crystal  space group  theory  result
LaBiOS2  P4/nmm  r²SCAN+rVV10  unit cell volume 227.1 Å³; number of formula units Z 2
Tl2UO2S2  C2/m  r²SCAN+rVV10  unit cell volume (14 atoms) 322.1 Å³
ZrPd5Ga  P4/mmm  HSE06  unit cell volume (7 atoms) 112.5 Å³; volume per atom 16.07 Å³
C₃Si₇  #44  PBEsol  unit cell volume 283.2 Å³; number of atoms in the cell 20; volume per atom 14.16 Å³
Hf₄NiSi  #124  PBEsol  unit cell volume (12 atoms) 213.7 Å³; volume per atom 17.81 Å³
LaIrGe  P4/nmm  r²SCAN+rVV10  unit cell volume (Z = 2) 130.5 Å³
BaSnF₆ (barium hexafluorostannate)  #148  PBE  unit cell volume (hexagonal axes, Z = 3) 548.0 Å³
chalcopyrite MgSiAs2  I-42d  r2SCAN  unit cell volume (16 atoms) 373.9 Å³
In3P2As  I-4m2  GFN1-xTB (tight binding)  unit cell volume (Z = 2) 324.5 Å³
Ru₂IrO₇  #14  r²SCAN+rVV10  unit cell volume 438.4 Å³; number of formula units Z 4; volume per atom 10.96 Å³
MgNiRe₂O₆  #146  r²SCAN+U  unit cell volume (hexagonal axes) 319.2 Å³; number of formula units Z 3; volume per atom 10.64 Å³
tetragonal zircon bismuth vanadate  -  revTPSS  unit cell volume 347.5 Å³; number of atoms in the cell 24
Rb₄SeS₅  #8  PBEsol  unit cell volume 589.0 Å³; number of formula units Z 2; volume per atom 29.45 Å³
Ba₆Rh₂Te  #162  r2SCAN  unit cell volume (9 atoms) 419.7 Å³
double perovskite cesium sodium scandium chloride  -  optB88-vdW  unit cell volume 1143 Å³; number of atoms in the cell 40
LaRhPdGe₂  #129  r2SCAN  unit cell volume (Z = 2) 190.9 Å³; volume per atom 19.09 Å³